Computed values

Formula; Space group; Theory; Average volume per atom [Å³ per atom]
Ca4InBi; #123; DFT (r2SCAN); 36.8